DFT (PBE) run on ordered Mg₀.₂₅Cd₀.₇₅S (space group P3m1, No. 156) finished: cell volume (8 atoms) = 202.7 Å³
DFT (PBEsol) run on As1 Be4 P3 Ra2 (space group Amm2, No. 38) finished: cell volume = 373.1 Å³, number of formula units Z = 2